DFT results

At the HSE level, In7AlSb8 (space group Amm2) shows a theoretical E_g (direct) of 0.500 eV.
According to r²SCAN, GdAl2 (space group Fd-3m) has an electric field gradient V_zz at Gd of 0.00 ×10²¹ V/m², an electric field gradient V_zz at Al of 1.04 ×10²¹ V/m², a (V_xx − V_yy)/V_zz at the Al site of 0.00, a modulus of the aluminum nuclear quadrupole coupling e²Qq/h of 3.68 MHz and a highest NQR transition frequency for Al of 1.10 MHz.
At the r²SCAN level, ZrNb2Ru (space group Immm) shows a Zr 4d partial density of states at the Fermi level per eV per Zr atom of 0.47, a Nb 4d partial density of states at the Fermi level per eV per Nb atom of 0.50 and a Ru 4d partial density of states at the Fermi level per eV per Ru atom of 0.22.
At the r²SCAN level, Y8SiSe4S3 (space group R-3m) shows a ħω_p (intraband, unscreened) of 3.74 eV, a lowest principal unscreened plasma frequency of 3.08 eV, a lowest bulk plasmon energy of 17.11 eV, a LSPR quality factor −ε′/ε″ (λ = 633 nm) of 0.44, a fraction of incident sunlight absorbed by an opaque specimen of 46 % and a daylight transmittance of a 10 nm film of 65 %.
At the rVV10 level, HfSSe (space group P3m1) (0.5 GPa) shows a wavenumber of the lowest-lying optical phonon at the Brillouin zone centre (negative if imaginary) of 20.28 cm^-1.
At the r2SCAN+D4 level, neutral interstitial Cd (Cd_i) in Cd2OS (space group Pnma) (supercell of 32 atoms) shows a theoretical maximum bandgap in the neighbourhood of the Fermi energy of 0.271 eV and a theoretical gap between the highest occupied and lowest unoccupied levels of 0.271 eV.
At the r2SCAN+U level, Ba3U4O12 (space group C2/m) shows an energy above the ground-state hull of 46 meV per atom and a crystal density of 7.70 g/cm^3.
According to r2SCAN with HSE06 band edges, La-site Ti (Ti_La) in LaHPo (space group P-6m2) has an E(+/0) - E_VBM of 1.42 eV, an E_CBM - E(+/0) of 0.82 eV, an E(0/−) - E_VBM of 1.75 eV and an E_CBM - E(0/−) of 0.48 eV.
At the r2SCAN+SOC level, TiCr3Ge2C2 (space group P3m1) shows an orbital moment μ_L of Ti for spins parallel to the c axis of -0.003 Bohr magnetons and a m_orb(Ti) for M ∥ a of -0.004 Bohr magnetons.
At the r²SCAN level, Rh7Ir3 (space group C2/m) shows a C_abs/V of a small sphere in water (400–700 nm) of 6.3 μm²/μm³ and a C_abs/V of a small sphere in water (700–1350 nm) of 1.5 μm²/μm³.
When Pt on C (graphite) is measured, the work of adhesion is 2.19 J/m² (2073 K, liquid metal, carbon-free melt, non-equilibrium contact). At the r2SCAN+rVV10 level, Pt(111) on C(111) (diamond structure) (remark: this method failed its lab check) shows a work of separation of 2.08 J m⁻², an effective work of adhesion min(W_sep, 2γ_metal) of 2.08 J m⁻² and a θ_c of 91 degrees.
According to PBEsol+SOC, Ni3Cu (space group R-3m) has a density of states within about 0.4 eV of the Fermi energy of 1.317 states/eV per atom, a maximum site-projected spin moment of 0.620 Bohr magnetons and a largest absolute orbital contribution to an atom's magnetic moment of 0.052 Bohr magnetons.